Computed values

| Crystal | Space group | System | Theory | Calculated bandgap [eV] |
|---|---|---|---|---|
| LuScNb2O8 | I-4m2 | - | M06-SX | 6.00 |
| tetragonal Y5PdIn4 | #123 | (101) surface, slab thickness = 10.3 Å | HSE06 | 0.00 |
| Mg2GaBiO6 | R3 | -4.5% biaxial strain in the (10-10) plane | PBEsol0 | 3.90 |
| Ti4NbW3Cu4 | P-1 | at 2.5 GPa | r2SCAN | 0.00 |